DFT results

Task: estimate the HSE06 result for the (12-1) surface of PdS2O7 (P21/c) (ending in half a plane of O over 2 O, half a plane of O and SO2, from the bulk band edges).
Answer: surface ionisation energy 8.94 eV

Task: estimate the PBEsol result for a (01-12)-oriented delafossite CuAlO2 surface (No. 166).
Answer: surface ionisation energy 4.81 eV

Q: What does r²SCAN+U give for TlPu(CO3)2 (No. 15)?
A: The average Bader volume per Tl atom is 29.1 Å³, the average Bader volume per Pu atom is 18.1 Å³, the average Bader volume per C atom is 3.1 Å³ and the average Bader volume per O atom is 15.2 Å³.

Task: estimate the r²SCAN result for SrCaPb (Pnma) (at 600 K).
Answer: median phonon MFP for thermal transport 11 nm, median vg (heat carriers) 1.7 km/s and median lifetime of heat-carrying phonons 6.5 ps

Task: estimate the r²SCAN result for AgRhSnS4 (Imma) (at 300 K).
Answer: median phonon MFP for thermal transport 69 nm, median vg (heat carriers) 2.3 km/s and median lifetime of heat-carrying phonons 26 ps

Task: estimate the r²SCAN+rVV10 result for Sr2CaLaTe4 (No. 10).
Answer: DOS at EF with SOC 0.30 per eV per atom

Q: What does r²SCAN+U give for Sr2FeNpO6 (No. 14)?
A: The absolute value of the spin moment μS at the Fe site (SOC included) is 3.38 μ_B, the absolute value of the spin moment μS at the Np site (SOC included) is 1.06 μ_B and the net spin magnetisation including spin-orbit coupling is 4.94 μB per formula unit.

Q: What does r²SCAN+rVV10 give for NiAl(110) (Pm-3m) deposited on YSi2(11-20) (P6/mmm)?
A: The work of separation is 2.10 J/m^2, the shortest film–substrate distance is 2.25 Å and the contact potential difference Φ(NiAl) − Φ(YSi2) is 1.14 eV.

Task: estimate the r²SCAN+rVV10 result for CuGaICl3 (P1).
Answer: convex hull distance ΔE_hull 12 meV/atom, crystal binding energy relative to isolated atoms 3.06 eV atom⁻¹, density ρ 3.73 g/cm³ and E_form (SOC) -0.963 eV atom⁻¹

Task: estimate the r²SCAN+U result for NiVO3 (No. 2).
Answer: formation energy from the elements -1.98 eV atom⁻¹

Task: estimate the r²SCAN result for Rh on Ge's site in amorphous GeO2 (mean over sites) (remark: the same calculation in HSE06 failed its lab check; a learned potential made the glass).
Answer: (+1/0) donor level above the valence band 0.99 eV, (0/-1) acceptor level above the valence band 2.66 eV and (-1/-2) double acceptor level above the valence band 4.17 eV

Q: What does r²SCAN give for Cu2HgSiTe4 (No. 82)?
A: The calculated energy gap is 0.48 eV.

Task: estimate the r²SCAN result for MoPdZn2 (No. 123).
Answer: density ρ 9.687 g/cm³, average distance from each atom to its closest neighbor 2.666 Å, a-axis lattice constant 2.749 Å, lattice parameter c 7.557 Å and Mo-site bond length averaged over the 12 nearest neighbours 2.773 Å

Task: estimate the r²SCAN+rVV10 result for Cs2Sc2ZrTe6 (No. 12).
Answer: conduction-band density-of-states effective mass 1.6 mₑ, electron effective density of states (Nc) at 300 K 5.2e+19 cm⁻³, CB1–CB2 separation 0.17 eV, hole eff. mass 0.36 mₑ, mh* (DOS) 0.99 mₑ and valence-band effective DOS at 300 K 2.5e+19 cm⁻³

Q: What does r²SCAN give for Pb16Zn4Ti4Nb7SbO48 (No. 8)?
A: The cell volume per atom is 13.5 Å^3/atom.

Q: What does r²SCAN give for the neutral iron vacancy (V_Fe) in Fe5Ga2Si (No. 139) (Fe-rich limit)?
A: The E_form is 0.97 eV.

Q: What does r²SCAN shifted to the HSE06 gap + spin-orbit coupling give for BaPb2Te3 (No. 71)?
A: The calculated E_onset − Eg is 0.16 eV, the direct absorption edge (α = 10 μm⁻¹) is 1.56 eV, the α_dir(589 nm) is 51 per μm and the ideal solar conversion efficiency of a 0.5 micron thick PV cell without phonon-assisted absorption is 26.5 %.

Q: What does r²SCAN give for Ti5NiSb2 (No. 140)?
A: The electronic DOS at the Fermi energy is 0.90 per eV per atom.

Task: estimate the r²SCAN result for the (100) surface of NaAg4Cl5 (I4/mmm) (5.8 Å film) (remark: doubtful: the cells may differ in a second way, such as a distortion that only some of them made, so their differences needn't come from the stated change).
Answer: calculated energy gap 1.69 eV

Task: estimate the r²SCAN+rVV10 result for KCrO3(IO3) (No. 14).
Answer: electron effective mass in a direction tilted 7 degrees from the c axis 3.8 mₑ, electron effective mass along b 8.3 mₑ and CB effective mass me* at 7° from the a* direction 16 mₑ

Task: estimate the MACE-MPA-0 (machine-learned potential) result for ScRh4In3 (No. 166).
Answer: bulk modulus K 142 GPa

Q: What does r²SCAN give for Ca2Mg2CuP3 (No. 194)?
A: The 1D u_rms(Ca) at 0 K is 0.051 Å, the 1D u_rms(Mg) at 0 K is 0.055 Å, the 1D u_rms(Cu) at 0 K is 0.047 Å and the 1D u_rms(P) at 0 K is 0.050 Å.

Q: What does r²SCAN give for Sr2Ca5Sn3N2 (Cmmm)?
A: The ρλ figure of merit along the worst transport axis is 551 ×10⁻¹⁶ Ω m².

Task: estimate the r²SCAN + spin-orbit coupling result for Fe7PtN2 (No. 225).
Answer: platinum orbital moment m_orb for S ∥ a 0.108 μ_B and nitrogen orbital moment m_orb for S ∥ a 0.002 μ_B